First-principles data

Within r2SCAN+rVV10, C7H3N2O6Rb [C2/c] is found to have a splitting of the top two valence bands of 0.00 eV.

Within r2SCAN+rVV10, C16H18ClN3O [No. 2] is found to have a splitting of the top two valence bands of 0.01 eV.

CdTi(PO4)2 [No. 12] was studied in r²SCAN, where its splitting of the top two valence bands equals 0.39 eV.

KNaCdTe2 [No. 119] was studied in r2SCAN+rVV10, where its splitting of the top two valence bands equals 0.24 eV.